Simulation summary

Cr₂S₂ClI (Pmm2, orthorhombic); vdW-DF-C09; volume of the unit cell (6 atoms): 132.0 Å³
ZnGeSi₂N₄ (I-4, tetragonal); GGA-PBE; cell volume: 185.1 Å³; number of atoms in the cell: 16
intermetallic Cu₂Zn (P-3m1, trigonal); rev-vdW-DF2; volume of the unit cell (3 atoms): 37.41 Å³
Sn₃S₂Se₃Te (Cm, monoclinic); optB88-vdW; unit-cell volume: 496.1 Å³; number of atoms in the cell: 18; volume per atom: 27.56 Å³
cesium oxide CsO₃ (P2₁/c, monoclinic); r2SCAN+U; cell volume (16 atoms): 327.2 Å³; volume per atom: 20.45 Å³
CsPbIF2 (P4/mmm); AM05; unit-cell volume: 162.6 Å³; number of formula units Z: 1
intermetallic CoAuNi (I4mm, tetragonal); GGA-PBEsol; volume of the conventional unit cell: 76.50 Å³; number of atoms in the cell: 6
TiPBr (P3m1, trigonal); PET-OMat-S+D3(BJ) (machine-learned potential); unit cell volume (Z = 1): 62.39 Å³
famatinite InGa₃As₄; GGA-PBEsol; unit cell volume: 383.8 Å³; number of formula units Z: 2; volume per atom: 23.99 Å³
rock salt LiCl; r2SCAN+rVV10; unit cell volume: 130.8 Å³; number of atoms in the cell: 8
intermetallic Ir₅In (P-62m, hexagonal); PET-OMAD-S (machine-learned potential); volume of the conventional unit cell (Z = 1): 89.56 Å³
lithium silver sulfide Li₅AgS₃ (C2/c, monoclinic); r²SCAN; unit-cell volume: 583.9 Å³; number of formula units Z: 4; volume per atom: 16.22 Å³